Crystal & Symmetry & Theory & Result \\
\hline
monoclinic AcTlK$_{2}$O$_{4}$ & P2/m, No. 10 & r2SCAN shifted to the HSE06 gap & refractive index at 589 nm (nearly perpendicular to the ab plane) 2.03; refractive index at 589 nm (at 4° from a) 2.15; refractive index at 589 nm (along b) 2.17 \\
monoclinic TiMnRbSe$_{3}$ & P2$_{1}$/m, No. 11 & r2SCAN+rVV10 shifted to the HSE06 gap & refractive index at 589 nm (nearly perpendicular to the ab plane) 2.53; refractive index at 589 nm (along b) 3.32; refractive index at 589 nm (at 7° from a) 3.70 \\
monoclinic Ga$_{2}$MnI$_{8}$ & C2/m, No. 12 & r2SCAN+U+rVV10 shifted to the HSE06 gap & refractive index at 589 nm (along b) 2.15; refractive index at 589 nm (at 18° from a) 2.24; refractive index at 589 nm (at 16° from c) 2.28 \\
trigonal AgTmP$_{2}$Se$_{6}$ & P-31c, No. 163 & r2SCAN+rVV10 shifted to the HSE06 gap & refractive index at 589 nm (across c) 3.03; refractive index at 589 nm (along c) 2.65 \\
Bi$_2$FeTiO$_6$ & #14 & r2SCAN+U shifted to the HSE06 gap & refractive index at 589 nm (perpendicular to the ab plane) 2.69; refractive index at 589 nm (along b) 2.72; refractive index at 589 nm (along a) 2.77 \\
orthorhombic CH$_{7}$NO & Pbca, No. 61 & r2SCAN+rVV10 shifted to the HSE06 gap & refractive index at 589 nm (along a) 1.49; refractive index at 589 nm (along b) 1.51; refractive index at 589 nm (along c) 1.50 \\
SrAl2TeO6 & C2/c & r2SCAN shifted to the HSE06 gap & refractive index at 589 nm (along b) 1.79; refractive index at 589 nm (at 20° from a) 1.81; refractive index at 589 nm (at 36° from c) 1.89 \\
orthorhombic W$_{2}$ZrO$_{8}$ & Pmn2$_{1}$, No. 31 & r2SCAN shifted to the HSE06 gap & refractive index at 589 nm (along a) 1.88; refractive index at 589 nm (along b) 1.90; refractive index at 589 nm (along c) 1.90 \\
monoclinic WHg$_{2}$O$_{4}$ & C2/c, No. 15 & r2SCAN shifted to the HSE06 gap & refractive index at 589 nm (along b) 2.31; refractive index at 589 nm (at 30° from c) 2.43; refractive index at 589 nm (at 55° from a) 2.83 \\
trigonal Eu$_{8}$C$_{4}$N$_{7}$I$_{9}$ & P3m1, No. 156 & r2SCAN+rVV10 shifted to the HSE06 gap & refractive index at 589 nm (across c) 2.15; refractive index at 589 nm (along c) 2.16 \\
rhombohedral SnSrF$_{6}$ & R-3, No. 148 & r2SCAN shifted to the HSE06 gap & refractive index at 589 nm (across c) 1.50; refractive index at 589 nm (along c) 1.53 \\
triclinic SnMn$_{2}$NiO$_{6}$ & P1, No. 1 & r2SCAN+U shifted to the HSE06 gap & refractive index at 589 nm (at 35° from b) 2.36; refractive index at 589 nm (at 45° from c) 2.57; refractive index at 589 nm (at 17° from a) 2.97 \\